Simulation summary

crystal & symmetry & theory & result \\
\hline
NiYbSi2 & Cmcm & r²SCAN & rms displacement along one axis at 0 K (Yb) 0.033 Å; rms displacement along one axis at 0 K (Ni) 0.041 Å; rms displacement along one axis at 0 K (Si) 0.049 Å \\
Ba(OH)Br·2H2O & P4/nmm & r2SCAN+rVV10 & rms displacement along one axis at 0 K (Ba) 0.041 Å; rms displacement along one axis at 0 K (O) 0.072 Å; rms displacement along one axis at 0 K (H) 0.139 Å; rms displacement along one axis at 0 K (Br) 0.050 Å \\